First-principles data

r2SCAN run on rhombohedral BaLa2Ni9 (#166) finished: energy above hull = 121 meV/atom, cohesive energy = 4.41 eV/atom, states at Fermi level = 0.61 per eV per atom, unenhanced Sommerfeld coefficient = 17.4 mJ/(mol K²), density = 8.49 g/cm³
PBEsol+DMFT run on tetragonal CoFeGa2Mo2Re2 (#115) finished: electronic heat capacity coefficient γ = 20.560 mJ/(mol K²)
r2SCAN run on HfSnAs2 (P-6m2) finished: energy above hull = 88 meV/atom, cohesive energy = 4.38 eV/atom, states at Fermi level = 0.17 per eV per atom, unenhanced Sommerfeld coefficient = 1.56 mJ/(mol K²), density = 8.03 g/cm³, formation energy with spin-orbit coupling = -0.540 eV/atom
r2SCAN run on MoN (P63/mmc) finished: isochoric heat capacity (50 K) = 3.4 J/(mol K), isochoric heat capacity (100 K) = 13.6 J/(mol K), isochoric heat capacity (200 K) = 29.2 J/(mol K), isochoric heat capacity (298 K) = 37.8 J/(mol K), isochoric heat capacity (600 K) = 46.2 J/(mol K), isochoric heat capacity (1000 K) = 48.6 J/(mol K)